Calculated properties

Th2Ce2Te7 [Cm, #8] by r2SCAN+rVV10 => magnetic moment per atom 0.00 μB/atom
Nb2CrSe2S4 [Pm, #6] by r2SCAN+rVV10 => magnetic moment per atom 0.00 μB/atom
RhFeKS3 [P21/m, #11] by DFT-r2SCAN => magnetic moment per atom 0.00 μB/atom
beta-Mo3Fe2O12 by r2SCAN+U => magnetic moment per atom 0.00 μB/atom
Bi2PuLi2Na [P-3m1, #164] by r2SCAN+rVV10 => magnetic moment per atom 0.00 μB/atom
OsCs2Cl6 [I4/mmm, #139] by r2SCAN+rVV10 => magnetic moment per atom 0.00 μB/atom
ScAuGeO5 [Cm, #8] by DFT-r2SCAN => magnetic moment per atom 0.00 μB/atom
V5CrMg24O30 [P1, #1] by r2SCAN+U => magnetic moment per atom 0.00 μB/atom
Al2Cr3Ti [P4/mmm, #123] by WC => magnetic moment per atom 1.10 μB/atom
NpAgBr4 [P2/m, #10] by r2SCAN+rVV10 => magnetic moment per atom 0.67 μB/atom
FeAl2S4 [I-42m] by DFT-r2SCAN => magnetic moment per atom 0.00 μB/atom
Al3VNb12 [Pmmm, #47] by DFT-r2SCAN => magnetic moment per atom 0.05 μB/atom